PdNi₇ (P2/m, No. 10) | MEAM (force field) | volume of the unit cell: 92.33 Å³ | number of atoms in the cell: 8